Computed values

r2SCAN gives As₄Zn (space group P2₁/c) an EFG tensor eigenvalue Vzz for Zn of 5.91 ×10²¹ V/m², an EFG asymmetry parameter η at the Zn site of 0.10, a magnitude of CQ(Zn) of 17.4 MHz and a highest ν_NQR(Zn) of 5.22 MHz.
r2SCAN gives Bi₂NbO₆Tl (space group R3) an EFG tensor eigenvalue Vzz for Tl of 10.7 ×10²¹ V/m², an EFG asymmetry parameter η at the Tl site of 0.00, an EFG tensor eigenvalue Vzz for Nb of 3.53 ×10²¹ V/m², an EFG asymmetry parameter η at the Nb site of 0.00, a magnitude of CQ(Nb) of 27.3 MHz and a highest ν_NQR(Nb) of 4.55 MHz.
r2SCAN predicts that Ag6AuZn (space group Amm2) has an EFG tensor eigenvalue Vzz for Zn of 0.80 ×10²¹ V/m², an EFG asymmetry parameter η at the Zn site of 0.91, a magnitude of CQ(Zn) of 2.36 MHz and a highest ν_NQR(Zn) of 0.633 MHz.
r2SCAN+rVV10 predicts that Rb2AgHCl6 (space group P21/c) has an EFG tensor eigenvalue Vzz for H of 0.43 ×10²¹ V/m², an EFG asymmetry parameter η at the H site of 0.03, a magnitude of CQ(H) of 0.029 MHz and a highest ν_NQR(H) of 0.022 MHz.